First-principles data

Ru₃Hf₂Sb₂ [R3m] by HSE06 with spin-orbit coupling -> HSE06 band-gap energy (SOC included) 1.03 eV, HSE06 valence-band split-off energy 0.070 eV, VBM spin splitting (HSE06) 9 meV, VBM k-linear spin-splitting strength (HSE06+SOC) 0.27 eV Å, Rashba contribution to the spin texture at the valence band edge (HSE06) 100 %, fraction of the valence-band-edge spin texture along a single axis (HSE06) 50 %
LaTaON2 [Pna21] by HSE06 with spin-orbit coupling -> HSE06 band-gap energy (SOC included) 2.02 eV, VBM spin splitting (HSE06) 2 meV, CB-edge spin splitting Δc from HSE06 22 meV, HSE06 k-linear spin-splitting coefficient at the CBM 0.37 eV Å, proportion of Rashba-type spin texture at the CB edge calculated with HSE06 19 %, fraction of the CBM spin texture along a single axis (HSE06) 89 % [observed: LaTaON2 (perovskite): optical gap 2.0 eV (powder, from absorption onset wavelength, diffuse reflectance)]